Calculated properties

Formula  Space group  System  Method  Remark  Result  measured
CsMgBi  P4/nmm  -  GGA-PBEsol  doubtful  mean electronic relative permittivity 10.37; long-wavelength refractive index (mean over directions) 3.221  -
Sr2AuP  Fm-3m  -  SOGGA11  doubtful  mean electronic relative permittivity 19.18; long-wavelength refractive index (mean over directions) 4.379  -
wurtzite ZnTe  -  -2.4% isotropic strain within the (10-10) plane  GGA-PBEsol  doubtful  mean electronic relative permittivity 8.740; long-wavelength refractive index (mean over directions) 2.956  unstrained ZnTe (F-43m): electronic permittivity = 7.28 (300 K); unstrained ZnTe (zincblende, F-43m): refractive index = 2.71 (single crystal, at 5100 nm, wedge exit angles)
CsNO3  Pmmn  -  HLE16  -  mean electronic relative permittivity 2.096; long-wavelength refractive index (mean over directions) 1.448  CsNO3 (hexagonal, P31): refractive index = 1.55
monoclinic CaMg5Se6  Cm, monoclinic  -  r²SCAN  -  mean electronic relative permittivity 4.167; long-wavelength refractive index (mean over directions) 2.041  -
monoclinic Tl2HSeBr  P2_1/m, monoclinic  -  GGA-PBEsol  -  mean electronic relative permittivity 7.831; long-wavelength refractive index (mean over directions) 2.798  -
tetragonal FrCs4HBr4  I4/m, tetragonal  -  GGA-PBEsol  -  mean electronic relative permittivity 2.769; long-wavelength refractive index (mean over directions) 1.664; birefringence (extraordinary less ordinary index) 0.007  -
orthorhombic Al4NP2As  Pmm2, orthorhombic  [001] axis strained by +1%, remaining dimensions unchanged  r2SCAN+D3(BJ)-ATM  doubtful  mean electronic relative permittivity 7.701; long-wavelength refractive index (mean over directions) 2.775  -
monoclinic Fr2Na3BrCl4  Cm, monoclinic  -  GGA-PBEsol  -  mean electronic relative permittivity 2.700; long-wavelength refractive index (mean over directions) 1.643  -
monoclinic Hf3ZrO8  Pm, monoclinic  -  r²SCAN  -  mean electronic relative permittivity 5.428; long-wavelength refractive index (mean over directions) 2.330  -
rhombohedral BaTa2As2O11  R-3m, rhombohedral  -  SG4  -  mean electronic relative permittivity 3.885; long-wavelength refractive index (mean over directions) 1.971; birefringence (extraordinary less ordinary index) -0.106  -
monoclinic MgZn3Ge2O8  Cm, monoclinic  -  GGA-PBEsol  -  mean electronic relative permittivity 4.595; long-wavelength refractive index (mean over directions) 2.144  -